Within PBEsol+DMFT, intermetallic TiW₃ in Fm3̄m, No. 225 is found to have an electronic heat capacity coefficient γ of 7.956 mJ/(mol K²).
Within DFT-r2SCAN, intermetallic MnPd₂ in Pnma, No. 62 is found to have an isochoric heat capacity (50 K) of 22.8 J/(mol K), an isochoric heat capacity (100 K) of 51.3 J/(mol K), an isochoric heat capacity (200 K) of 67.5 J/(mol K), an isochoric heat capacity (298 K) of 71.4 J/(mol K), an isochoric heat capacity (600 K) of 74.1 J/(mol K) and an isochoric heat capacity (1000 K) of 74.4 J/(mol K).